First-principles data

Task: estimate the r2SCAN+rVV10 result for glassy Si0.59Al0.41OxNy (N/(N+O) = 0.59) (remark: a learned potential made the glass).
Answer: vibrational entropy at 300 K 1.38 k_B per atom and zero-point energy 103 meV/atom

Q: What does r²SCAN give for melt-quenched amorphous Mo0.5Ni0.5 (remark: a learned potential made the glass; some cells are partly ordered)?
A: The vibrational entropy at 300 K is 3.85 k_B per atom and the zero-point energy is 33.2 meV/atom.

Q: What does r2SCAN+rVV10 give for amorphous As7Se60S33 (remark: a learned potential made the glass)?
A: The vibrational entropy at 300 K is 4.87 k_B per atom and the zero-point energy is 30.5 meV/atom.

Task: estimate the r2SCAN+rVV10 result for glassy Ge8S32Te60 (remark: a learned potential made the glass).
Answer: vibrational entropy at 300 K 5.28 k_B per atom and zero-point energy 26.0 meV/atom

Q: What does r2SCAN+rVV10 give for amorphous Hf71Al19Zr10 oxynitride with 26% N (remark: a learned potential made the glass)?
A: The vibrational entropy at 300 K is 2.31 k_B per atom and the zero-point energy is 71.6 meV/atom.

Q: What does r2SCAN+rVV10 give for glassy Hf0.8Si0.2OxNy (N/(N+O) = 0.48) (remark: a learned potential made the glass)?
A: The vibrational entropy at 300 K is 2.31 k_B per atom and the zero-point energy is 75.6 meV/atom.

Task: estimate the r2SCAN+rVV10 result for glassy In0.9Si0.1O1.55 (remark: a learned potential made the glass).
Answer: vibrational entropy at 300 K 2.62 k_B per atom and zero-point energy 64.8 meV/atom

Task: estimate the r2SCAN+rVV10 result for glassy Si0.77Zr0.18B0.05OxNy (N/(N+O) = 0.26) (remark: a learned potential made the glass).
Answer: vibrational entropy at 300 K 1.66 k_B per atom and zero-point energy 101 meV/atom

Q: What does r2SCAN+rVV10 give for glassy C0.63Si0.32H0.05 (mass density 2.841 g cm⁻³) (remark: a learned potential made the glass)?
A: The vibrational entropy at 300 K is 1.002 k_B per atom and the zero-point energy is 129 meV/atom.

Task: estimate the r2SCAN+rVV10 result for amorphous In36Zn36Ge28 oxide (remark: a learned potential made the glass).
Answer: vibrational entropy at 300 K 2.59 k_B per atom and zero-point energy 65.6 meV/atom

Q: What does r2SCAN+rVV10 give for glassy Si0.35Ti0.07Te0.58O2 (remark: a learned potential made the glass)?
A: The vibrational entropy at 300 K is 2.42 k_B per atom and the zero-point energy is 77.3 meV/atom.

Q: What does r2SCAN+rVV10 give for glassy Ga24Se76 (remark: a learned potential made the glass)?
A: The vibrational entropy at 300 K is 4.90 k_B per atom and the zero-point energy is 26.7 meV/atom.